First-principles data

Mn2FeGeC in C2/m was studied in r²SCAN, where its resistivity times mean free path along worst axis equals 22.7 ×10⁻¹⁶ Ω m².

Within r²SCAN, LaNiPtAl<sub>2</sub> intermetallic in P4/nmm is found to have a resistivity times mean free path along worst axis of 29.3 ×10⁻¹⁶ Ω m².

V<sub>12</sub>Pt<sub>3</sub>Ga intermetallic in Pmmm was studied in r²SCAN, where its resistivity times mean free path along worst axis equals 30.3 ×10⁻¹⁶ Ω m².

Within r²SCAN, scandium osmium boride (ScOs<sub>3</sub>B<sub>4</sub>) in Cmcm is found to have a resistivity times mean free path along worst axis of 330 ×10⁻¹⁶ Ω m².

Within r²SCAN, Y<sub>2</sub>Sc<sub>2</sub>Rh intermetallic in C2/c is found to have a resistivity times mean free path along worst axis of 26.8 ×10⁻¹⁶ Ω m² and a spin polarisation of current of -11 %.

Within r²SCAN, SrZn<sub>3</sub>Al<sub>4</sub> intermetallic in P4/mmm is found to have a resistivity times mean free path along worst axis of 37.9 ×10⁻¹⁶ Ω m².

MgHf<sub>3</sub>Ir<sub>4</sub> intermetallic in R-3m was studied in r²SCAN, where its resistivity times mean free path along worst axis equals 11.8 ×10⁻¹⁶ Ω m² and its spin polarisation of current equals 47 %.

Y2AgIn2 in C2/m was studied in r²SCAN, where its resistivity times mean free path along worst axis equals 41.6 ×10⁻¹⁶ Ω m².

Ti<sub>2</sub>NiAl<sub>3</sub> intermetallic in P6<sub>3</sub>/mmc was studied in r²SCAN, where its resistivity times mean free path along worst axis equals 27.8 ×10⁻¹⁶ Ω m² and its spin polarisation of current equals -18 %.

BaPt2InSn in P4/nmm was studied in r²SCAN, where its resistivity times mean free path along worst axis equals 53.1 ×10⁻¹⁶ Ω m².

Within r²SCAN, Ti<sub>5</sub>IrGa<sub>2</sub> intermetallic in I4/mmm is found to have a resistivity times mean free path along worst axis of 25.7 ×10⁻¹⁶ Ω m².

La<sub>3</sub>TiBi<sub>5</sub> intermetallic in P6<sub>3</sub>/mcm was studied in r2SCAN+rVV10, where its resistivity times mean free path along worst axis equals 62.0 ×10⁻¹⁶ Ω m².

Within r²SCAN, TiMo2Ge6 in C222 is found to have a resistivity times mean free path along worst axis of 41.2 ×10⁻¹⁶ Ω m².

Ca2Ir5InB2 in P4/mbm was studied in r²SCAN, where its resistivity times mean free path along worst axis equals 21.2 ×10⁻¹⁶ Ω m².

zirconium iridium boride (ZrIr<sub>3</sub>B<sub>4</sub>) in P6<sub>3</sub>/m was studied in r²SCAN, where its resistivity times mean free path along worst axis equals 28.3 ×10⁻¹⁶ Ω m².

Pd<sub>7</sub>In<sub>5</sub> intermetallic in C2/m was studied in r²SCAN, where its resistivity times mean free path along worst axis equals 15.8 ×10⁻¹⁶ Ω m².

La3Au2Al4 in C2/m was studied in r²SCAN, where its resistivity times mean free path along worst axis equals 39.5 ×10⁻¹⁶ Ω m².

Ca<sub>2</sub>Pd<sub>5</sub>InAl<sub>2</sub> intermetallic in P4/mbm was studied in r²SCAN, where its resistivity times mean free path along worst axis equals 19.7 ×10⁻¹⁶ Ω m².

Within r²SCAN, NiPdSe3 in P21/m is found to have a resistivity times mean free path along worst axis of 46.9 ×10⁻¹⁶ Ω m².

SrFe2AsP in I4mm was studied in r²SCAN, where its resistivity times mean free path along worst axis equals 116 ×10⁻¹⁶ Ω m².

RhIr2Ga4 in I4/mmm was studied in r²SCAN, where its resistivity times mean free path along worst axis equals 17.8 ×10⁻¹⁶ Ω m².

Ag<sub>5</sub>SiTe<sub>6</sub> in C2/m was studied in r2SCAN+rVV10, where its resistivity times mean free path along worst axis equals 24.8 ×10⁻¹⁶ Ω m².

Within r²SCAN, Ta<sub>6</sub>Al<sub>7</sub> intermetallic in R-3m is found to have a resistivity times mean free path along worst axis of 17.2 ×10⁻¹⁶ Ω m².

NiIr2F9 in P321 was studied in r2SCAN+U, where its resistivity times mean free path along worst axis equals 353 ×10⁻¹⁶ Ω m² and its spin polarisation of current equals 100 %.

calcium palladium germanide (CaPdGe) in P-62m was studied in r²SCAN, where its resistivity times mean free path along worst axis equals 20.3 ×10⁻¹⁶ Ω m².

CuAu I was studied in r²SCAN, where its resistivity times mean free path along worst axis equals 8.80 ×10⁻¹⁶ Ω m².

ScTi<sub>3</sub>Zn<sub>4</sub> intermetallic in P4/mmm was studied in r²SCAN, where its resistivity times mean free path along worst axis equals 38.4 ×10⁻¹⁶ Ω m².

Rh<sub>6</sub>In<sub>5</sub>Ga intermetallic in Cmmm was studied in r²SCAN, where its resistivity times mean free path along worst axis equals 17.2 ×10⁻¹⁶ Ω m².

Within r²SCAN, cobalt iron nitride (Co<sub>3</sub>FeN<sub>4</sub>) in I-42m is found to have a resistivity times mean free path along worst axis of 13.8 ×10⁻¹⁶ Ω m² and a spin polarisation of current of 43 %.

MnFe in Pmma was studied in r²SCAN, where its resistivity times mean free path along worst axis equals 36.8 ×10⁻¹⁶ Ω m².

Y2Rh3Ga in R-3m was studied in r²SCAN, where its resistivity times mean free path along worst axis equals 20.2 ×10⁻¹⁶ Ω m².

MgPdPtAu intermetallic in Pmmm was studied in r²SCAN, where its resistivity times mean free path along worst axis equals 10.6 ×10⁻¹⁶ Ω m².